Calculated properties

MACE-MPA-0 (machine-learned potential) gives SnCdCu2SeTe3 in Ama2, no. 40 a cell volume V (Z = 4) of 953.3 Å³ and a volume per atom of 29.79 Å³.
PBEsol gives MgCd2S2Te in I-4m2, no. 119 a volume of the unit cell of 321.2 Å³ and a number of atoms in the cell of 12.
r2SCAN predicts that In5Ga3Te8 in C2 has a volume of the unit cell of 1024 Å³, a number of formula units Z of 2 and a volume per atom of 31.99 Å³.
r2SCAN predicts that AlB2-type magnesium diboride has a conventional cell volume of 28.56 Å³, a number of formula units Z of 1 and a volume per atom of 9.521 Å³.
HSE06 predicts that UCdSr2O6 in P2_1/c, no. 14 has a unit cell volume of 298.8 Å³ and a number of atoms in the cell of 20.
PET-OMat-S (machine-learned potential) gives PdCaTe in F-43m, no. 216 a cell volume V of 299.9 Å³ and a number of atoms in the cell of 12.
r2SCAN+D3(BJ) gives PbSiAs2 in R3m, no. 160 a cell volume V (hexagonal axes, Z = 3) of 346.6 Å³.
PET-OMat-S+D3(BJ) (machine-learned potential) predicts that BiN2F5 in Immm, no. 71 has a unit-cell volume (16 atoms) of 299.4 Å³.
r2SCAN+rVV10 predicts that Ag3AuS2 in C2/m has a volume of the conventional unit cell (12 atoms) of 262.2 Å³.
SevenNet-0 (machine-learned potential) predicts that V3TiO8 in P2/m, no. 10 has a cell volume V (12 atoms) of 124.9 Å³.
PET-OMat-S (machine-learned potential) predicts that Cd3Mg3SSe5 in P3m1, no. 156 has a unit cell volume (12 atoms) of 332.8 Å³.
r2SCAN gives Fe3MoB4 in P-1, no. 2 a conventional cell volume of 143.6 Å³ and a number of formula units Z of 2.